We ran LDA on ZnSnSbP in Cc and found that its highest zone-centre vibration of the computed cell is 343.5 cm⁻¹ and its energy of mixing from ZnSnP2 and ZnSnSb2 in the I-42d structure is 21.45 meV/atom.

We ran MACE-MPA-0 (machine-learned potential) on Cd2Mg4S5O in Cm and found that its highest zone-centre vibration of the computed cell is 446.7 cm⁻¹ and its energy of mixing from CdMg2O3 and CdMg2S3 in the P3m1 structure is 59.66 meV/atom.

When GaAl3PN2As in Pm is calculated with PET-OMAD-S (machine-learned potential), the highest zone-centre vibration of the computed cell is 676.3 cm⁻¹ and the energy of mixing from GaAl3N3As and GaAl3P3As in the Pm structure is 11.32 meV/atom.

When La2O3 in C2/m is calculated with PET-OMat-S+D3(BJ) (machine-learned potential), the highest zone-centre vibration of the computed cell is 526.8 cm⁻¹.